r2SCAN+rVV10 gives K2Ti2Sn2O7 (P-3m1) a unit cell volume (Z = 1) of 231.1 Å³. PBEsol gives AgHgAsO3 (Cc) a unit cell volume of 353.9 Å³, a number of formula units Z of 4 and a volume per atom of 14.74 Å³. PBEsol predicts that ScPb2NbO6 (No. 123) has a unit cell volume (Z = 1) of 132.3 Å³. PBEsol gives calcium metaniobate (CaNb2O6) (No. 12) a unit cell volume of 245.4 Å³, a number of atoms in the cell of 18 and a volume per atom of 13.63 Å³.